SrH2S2 [P-3m1, trigonal]; LDA; calculated smallest direct gap: 3.494 eV
InSc3N4 [R3m, rhombohedral], biaxially strained by +1.2% in the (0001) plane; evGW0@r2SCAN; calculated smallest direct gap: 2.585 eV
delafossite AgAlO2 [R-3m], +1% biaxial strain in the (0001) plane, other dimensions held; r2SCAN; calculated smallest direct gap: 3.373 eV
Ca2LaTaO6 [R-3, rhombohedral], biaxially strained by -0.8% in the (0001) plane; HSE06; calculated smallest direct gap: 5.403 eV
Hg2Zn3Te5 [Cm, monoclinic]; HSE06; calculated smallest direct gap: 1.092 eV
Ba2YAgO4 [P4/mmm], at 20 GPa; PBEsol; calculated smallest direct gap: 1.185 eV
In2Al5Sb4As3 [R3m, rhombohedral], at 1 GPa; GW (G0W0@PBEsol); calculated smallest direct gap: 1.135 eV
ScAuSnS3 [Cmcm, orthorhombic]; PBEsol; calculated smallest direct gap: 1.008 eV